LaMgZn2Si2 (P-3m1)
functional: r²SCAN
convex hull distance ΔE_hull: 67 meV/atom
cohesive energy: 3.39 eV atom⁻¹
D(E_F): 0.30 per eV per atom
band-structure Sommerfeld coefficient γ_band: 4.26 mJ/(mol K²)
theoretical density: 5.07 g cm⁻³

NiIr2Te4 (Fd-3m)
functional: r²SCAN
convex hull distance ΔE_hull: 2 meV/atom
cohesive energy: 4.29 eV atom⁻¹
D(E_F): 0.24 per eV per atom
band-structure Sommerfeld coefficient γ_band: 4.06 mJ/(mol K²)
theoretical density: 9.83 g cm⁻³
DFT+SOC formation energy: -0.280 eV atom⁻¹

Hf3TiSb2 (Immm)
functional: r²SCAN
convex hull distance ΔE_hull: 4 meV/atom
cohesive energy: 5.36 eV atom⁻¹
D(E_F): 0.36 per eV per atom
band-structure Sommerfeld coefficient γ_band: 5.10 mJ/(mol K²)
theoretical density: 10.88 g cm⁻³
DFT+SOC formation energy: -0.554 eV atom⁻¹

GdTl (P4/mmm)
functional: r²SCAN
convex hull distance ΔE_hull: 0.0 meV/atom
cohesive energy: 3.53 eV atom⁻¹
D(E_F): 0.62 per eV per atom
band-structure Sommerfeld coefficient γ_band: 2.90 mJ/(mol K²)
theoretical density: 10.95 g cm⁻³
DFT+SOC formation energy: -0.534 eV atom⁻¹

YZn3 (Cmcm)
functional: r²SCAN
convex hull distance ΔE_hull: 0.0 meV/atom
cohesive energy: 2.54 eV atom⁻¹
D(E_F): 0.47 per eV per atom
band-structure Sommerfeld coefficient γ_band: 4.40 mJ/(mol K²)
theoretical density: 6.57 g cm⁻³

La6CoAu2 (P21/c)
functional: r²SCAN
convex hull distance ΔE_hull: 32 meV/atom
cohesive energy: 4.31 eV atom⁻¹
D(E_F): 0.90 per eV per atom
band-structure Sommerfeld coefficient γ_band: 19.17 mJ/(mol K²)
theoretical density: 7.59 g cm⁻³
DFT+SOC formation energy: -0.424 eV atom⁻¹

Cs3Cu2CdBr9 (P-3m1)
functional: r²SCAN+U+rVV10
convex hull distance ΔE_hull: 40 meV/atom
D(E_F): 0.28 per eV per atom
band-structure Sommerfeld coefficient γ_band: 9.8 mJ/(mol K²)
theoretical density: 5.12 g cm⁻³

TiCoCuZn (F-43m)
functional: r²SCAN
convex hull distance ΔE_hull: 49 meV/atom
cohesive energy: 3.90 eV atom⁻¹
D(E_F): 0.48 per eV per atom
band-structure Sommerfeld coefficient γ_band: 4.56 mJ/(mol K²)
theoretical density: 7.61 g cm⁻³

La2NiPt4Sb3 (P-4m2)
functional: r²SCAN
convex hull distance ΔE_hull: 52 meV/atom
cohesive energy: 5.18 eV atom⁻¹
D(E_F): 0.49 per eV per atom
band-structure Sommerfeld coefficient γ_band: 11.6 mJ/(mol K²)
theoretical density: 11.38 g cm⁻³
DFT+SOC formation energy: -0.867 eV atom⁻¹

Pd3VSe4 (P-43m)
functional: r²SCAN+rVV10
convex hull distance ΔE_hull: 149 meV/atom
cohesive energy: 4.06 eV atom⁻¹
D(E_F): 0.96 per eV per atom
band-structure Sommerfeld coefficient γ_band: 18.00 mJ/(mol K²)
theoretical density: 5.90 g cm⁻³

CuCoRhS4 (P4122)
functional: r²SCAN
convex hull distance ΔE_hull: 4 meV/atom
cohesive energy: 4.24 eV atom⁻¹
D(E_F): 0.61 per eV per atom
band-structure Sommerfeld coefficient γ_band: 10.08 mJ/(mol K²)
theoretical density: 5.27 g cm⁻³

Ta2Ru5Ge (Pbam)
functional: r²SCAN
convex hull distance ΔE_hull: 0.0 meV/atom
cohesive energy: 6.81 eV atom⁻¹
D(E_F): 0.53 per eV per atom
band-structure Sommerfeld coefficient γ_band: 10.00 mJ/(mol K²)
theoretical density: 13.44 g cm⁻³
DFT+SOC formation energy: -0.405 eV atom⁻¹

NiRh2Sn4 (C2/m)
functional: r²SCAN
convex hull distance ΔE_hull: 93 meV/atom
cohesive energy: 4.37 eV atom⁻¹
D(E_F): 0.38 per eV per atom
band-structure Sommerfeld coefficient γ_band: 6.23 mJ/(mol K²)
theoretical density: 9.03 g cm⁻³
DFT+SOC formation energy: -0.286 eV atom⁻¹

MnTi2Te4 (C2/m)
functional: r²SCAN
convex hull distance ΔE_hull: 0.0 meV/atom
cohesive energy: 3.88 eV atom⁻¹
D(E_F): 0.24 per eV per atom
band-structure Sommerfeld coefficient γ_band: 3.92 mJ/(mol K²)
theoretical density: 6.15 g cm⁻³
DFT+SOC formation energy: -0.779 eV atom⁻¹

ScTiAg4 (P4/mmm)
functional: r²SCAN
convex hull distance ΔE_hull: 51 meV/atom
cohesive energy: 3.48 eV atom⁻¹
D(E_F): 0.35 per eV per atom
band-structure Sommerfeld coefficient γ_band: 4.98 mJ/(mol K²)
theoretical density: 8.19 g cm⁻³

La2NiRu (Amm2)
functional: r²SCAN
convex hull distance ΔE_hull: 62 meV/atom
cohesive energy: 4.93 eV atom⁻¹
D(E_F): 0.41 per eV per atom
band-structure Sommerfeld coefficient γ_band: 3.88 mJ/(mol K²)
theoretical density: 7.86 g cm⁻³

Sc6Mg3O (R-3m)
functional: r²SCAN
convex hull distance ΔE_hull: 82 meV/atom
cohesive energy: 3.81 eV atom⁻¹
D(E_F): 0.85 per eV per atom
band-structure Sommerfeld coefficient γ_band: 20.1 mJ/(mol K²)
theoretical density: 2.79 g cm⁻³

filled skutterudite YbCo4P12
functional: r²SCAN
convex hull distance ΔE_hull: 69 meV/atom
cohesive energy: 4.18 eV atom⁻¹
D(E_F): 0.47 per eV per atom
band-structure Sommerfeld coefficient γ_band: 19.0 mJ/(mol K²)
theoretical density: 5.55 g cm⁻³
DFT+SOC formation energy: -0.553 eV atom⁻¹

Y2Pd3AuSi4 (P-4m2)
functional: r²SCAN
convex hull distance ΔE_hull: 0.0 meV/atom
cohesive energy: 5.16 eV atom⁻¹
D(E_F): 0.36 per eV per atom
band-structure Sommerfeld coefficient γ_band: 8.4 mJ/(mol K²)
theoretical density: 7.75 g cm⁻³
DFT+SOC formation energy: -0.897 eV atom⁻¹

SrRhPdSi2 (I-4m2)
functional: r²SCAN
convex hull distance ΔE_hull: 45 meV/atom
cohesive energy: 4.96 eV atom⁻¹
D(E_F): 0.58 per eV per atom
band-structure Sommerfeld coefficient γ_band: 6.85 mJ/(mol K²)
theoretical density: 6.48 g cm⁻³

LaZr2Rh2 (I4/mmm)
functional: r²SCAN
convex hull distance ΔE_hull: 52 meV/atom
cohesive energy: 5.91 eV atom⁻¹
D(E_F): 0.65 per eV per atom
band-structure Sommerfeld coefficient γ_band: 7.65 mJ/(mol K²)
theoretical density: 7.72 g cm⁻³

Y4Rh2Zn (P4/mmm)
functional: r²SCAN
convex hull distance ΔE_hull: 83 meV/atom
cohesive energy: 4.70 eV atom⁻¹
D(E_F): 0.81 per eV per atom
band-structure Sommerfeld coefficient γ_band: 13.37 mJ/(mol K²)
theoretical density: 6.38 g cm⁻³

Ni6Rh2Pt (C2/m)
functional: r²SCAN
convex hull distance ΔE_hull: 20 meV/atom
cohesive energy: 4.96 eV atom⁻¹
D(E_F): 1.09 per eV per atom
band-structure Sommerfeld coefficient γ_band: 23.22 mJ/(mol K²)
theoretical density: 11.58 g cm⁻³
DFT+SOC formation energy: -0.021 eV atom⁻¹

TaNb2Ru (P4/mmm)
functional: r²SCAN
convex hull distance ΔE_hull: 46 meV/atom
cohesive energy: 7.01 eV atom⁻¹
D(E_F): 0.43 per eV per atom
band-structure Sommerfeld coefficient γ_band: 4.08 mJ/(mol K²)
theoretical density: 11.52 g cm⁻³
DFT+SOC formation energy: -0.237 eV atom⁻¹